First-principles data

[GGA-PBEsol] LaLuScAg₃ (I4/mmm, No. 139): ΔHf = -0.28 eV per atom
[GGA-PBEsol] zincblende beryllium selenide (F4̄3m, No. 216): lattice thermal conductivity at 300 K, averaged over x, y and z = 110.0 W/m-K, lattice thermal conductivity (κxx + κyy + κzz)/3 at 300 K with one isotope per element = 269.1 W/m-K
[r²SCAN] Sc₂Ni₂Rh₄C (I4/mmm, No. 139) (remark: metallic, and in good metals electrons carry most of the heat): Pugh ratio (K/G) = 2.36, longitudinal sound velocity vL = 6.02 km/s, transverse speed of sound = 3.13 km/s, Debye sound velocity vD = 3.51 km/s, Debye characteristic temperature = 442 K, κL,min = 1.2 W/m-K
[r²SCAN] CrNi₅C₂N₂ (Cm, No. 8), external pressure of 3 GPa: distance from nitrogen to the furthest atom in its first coordination sphere = 2.053 angstrom, volume strain εV = -1.196 %
[HISS] InGa3AlN5 (R3m), -0.8% biaxial strain in the (0001) plane: calculated minimum direct band gap = 2.847 eV, E_strain = 2.141 meV per atom, average in-plane stress (tensile positive) = -3.704 GPa
[r²SCAN] (101̄0)-oriented lead(II) oxide surface (R3̄, No. 148): E_surf = 0.19 J/m^2
[r2SCAN+rVV10] Co₂TeSe₃ (C2/m, No. 12): Fermi-level density of states = 0.48 per eV per atom
[r²SCAN] SrZr(PO4)2 (P-1), at 600 K: cutoff frequency for 50% of the phonon heat transport in 100 nm grains = 63 cm⁻¹, cutoff frequency for 90% of the phonon heat transport in 100 nm grains = 550 cm⁻¹
[BEEF-vdW] Mn3GaN (Pm-3m): spin polarization near the Fermi level = -28.89 %, highest spin moment of any atom = 1.135 μB [experimental value: ordered moment = 2.34 μB (cubic, for Mn, 4.2 K)]
[HSE12] Cs₂Ba₂AsSb (P4mm, No. 99), external pressure of 0.5 GPa: calculated energy gap = 1.78 eV
[PBEsol+DMFT at 600 K with a fixed double counting, paramagnetic] Mg₂CrTiN₄ (C2/m, No. 12), double counting: fixed, bands: pbesol, kelvin: 600: DMFT bandgap Eg in the PM phase = 0.0 eV, DMFT quasiparticle mass enhancement m*/mb = 3.66, DMFT Sommerfeld coefficient Cel/T per formula unit = 30.2 mJ/(mol K²), maximum persistent local moment μ_loc (one Cartesian component, paramagnetic DMFT) = 1.68 μB, maximum instantaneous local moment along a single axis (DMFT) = 2.38 μB
[r2SCAN+rVV10] PdTe₄ (P4/mmm, No. 123): net spin moment = 0.00 μ_B/atom